Formula & Symmetry & Case & Theory & Remark & Result & expt. \\
\hline
P212121 Ag2GeO3(010) on P3221 SiO2(10-10) & - & - & r2SCAN+rVV10 with HSE06 band edges & - & VBM of Ag$_{2}$GeO$_{3}$ relative to SiO$_{2}$ 2.76 eV; CBM of Ag$_{2}$GeO$_{3}$ relative to SiO$_{2}$ -3.87 eV & - \\
Cs4Sc3PaSe8 & R-3m & - & r2SCAN+rVV10 & - & minimum scandium–selenium bond distance d$_{min}$ 2.77 Å; minimum protactinium–selenium bond distance d$_{min}$ 2.87 Å; minimum cesium–selenium bond distance d$_{min}$ 3.47 Å & - \\
Sc$_{3}$MgCo$_{8}$ & R3m & - & r2SCAN & - & mean Bader charge on scandium atoms 1.48 e; mean Bader charge on magnesium atoms 1.55 e; mean Bader charge on cobalt atoms -0.75 e & - \\
Mo$_{2}$SiO$_{5}$ & R32 & - & r2SCAN & - & mass density 5.27 g/cc; decomposition energy (negative if stable) 38 meV/atom; E$_{coh}$ per atom 6.05 eV atom⁻¹; electronic DOS g(E$_{F}$) 0.06 per eV per atom & - \\
NiWO4 & P2/c & spins up-up-down-down & LDA & - & calculated E$_{gap}$ 0.46 eV & NiWO4 (wolframite, P2/c): band gap = 2.97 eV \\
La$_{3}$S$_{4}$ & I4/mmm & - & r2SCAN & - & mass density 4.51 g/cc; decomposition energy (negative if stable) 112 meV/atom; E$_{coh}$ per atom 5.75 eV atom⁻¹; electronic DOS g(E$_{F}$) 0.30 per eV per atom & La3S4 (I-43d): density = 5.44 g/cm³ (x-ray), cohesive energy = 971.2 kcal/mol \\
MgCdO$_{2}$ & Cm & hole carriers & HSE06+SOC & - & thermoelectric power (TEP) at 900 K with doping of 1e+18 per cubic centimetre 785 μV K⁻¹; thermoelectric power (TEP) at 900 K with doping of 1e+19 per cubic centimetre 586 μV K⁻¹; thermoelectric power (TEP) at 900 K with doping of 1e+20 per cubic centimetre 388 μV K⁻¹; thermoelectric power (TEP) at 900 K with doping of 1e+21 per cubic centimetre 193 μV K⁻¹ & - \\
defect chalcopyrite HgIn2Te4 & I-4 & (102) surface & r2SCAN & - & surface energy per unit area 0.34 J m⁻² & - \\
LiTl$_{2}$SbS$_{4}$ & I-4 & - & r2SCAN+rVV10 shifted to the HSE06 gap & - & refractive index for 589 nm light polarised normal to the c axis 2.77; refractive index at 589 nm for light polarized along c 2.58 & - \\
Ca$_{2}$Ni$_{4}$InSi$_{3}$ & P-4m2 & - & r2SCAN & - & minimum nickel–silicon bond distance d$_{min}$ 2.28 Å; minimum nickel–indium bond distance d$_{min}$ 2.50 Å; minimum calcium–nickel bond distance d$_{min}$ 3.08 Å & - \\
PaGeSe3 & Pmc21 & - & r2SCAN+rVV10 & - & effective mass of electrons along the crystallographic a axis 1.1 m_0; electron effective mass along the c axis 12 m_0; electron effective mass m$_{e}$* along the b direction 20 m_0 & - \\
CrPdPt$_{2}$ & P4/mmm & - & r2SCAN & - & interband part of Im ε(ω) at a photon energy of 3 eV 12; interband part of Im ε(ω) at a photon energy of 5 eV 7.3 & - \\
CrV(PO4)2F2 & P-1 & at 300 K & r2SCAN+U & - & lattice thermal conductivity along the a axis within a single 100 nm grain 7.5 W/(m·K); lattice thermal conductivity along the b axis within a single 100 nm grain 5.3 W/(m·K); grain-interior phonon thermal conductivity parallel to c at 100 nm grain size 7.7 W/(m·K) & - \\
(010)-oriented FeCo$_{6}$Ga$_{5}$ surface & Cmmm & d$_{slab}$ = 12.1 Å & r2SCAN & - & magnetic moment 0.61 μ_B/atom & - \\
CoFeSb & P4/nmm & - & r2SCAN & - & lowest zone-centre optic mode frequency (negative when imaginary) 108.1 1/cm & - \\
Cu$_{2}$WO$_{4}$ & P-1 & hole carriers & HSE06+SOC & The holes are so heavy that they may hop rather than move in bands, which the calculation assumes & thermoelectric power (TEP) at 900 K with doping of 1e+18 per cubic centimetre 788 μV K⁻¹; thermoelectric power (TEP) at 900 K with doping of 1e+19 per cubic centimetre 590 μV K⁻¹; thermoelectric power (TEP) at 900 K with doping of 1e+20 per cubic centimetre 391 μV K⁻¹; thermoelectric power (TEP) at 900 K with doping of 1e+21 per cubic centimetre 191 μV K⁻¹ & - \\